According to PBEsol, TaNbRuCo3 (R3m) has an enthalpy of formation of -0.19 eV atom⁻¹.
According to r2SCAN+rVV10 and HSE06, C₄H₄CuN₄O₆ (No. 53) has a highest LO frequency of the IR-active modes of 3215 cm⁻¹.